LaRh₃Al₂ (P6/mmm)
functional: rev-vdW-DF2
conventional cell volume: 106.0 Å³
number of formula units Z: 1

Ti9C4O2 (P-3c1)
functional: r2SCAN meta-GGA
conventional cell volume: 349.2 Å³
number of formula units Z: 2

CrHP₂O₇·7H₂O (P1̄)
functional: r2SCAN+U+rVV10
conventional cell volume (Z = 2): 544.6 Å³

YBO₂S (Cmc2₁)
functional: AM05
conventional cell volume (Z = 4): 365.5 Å³
volume per atom: 18.27 Å³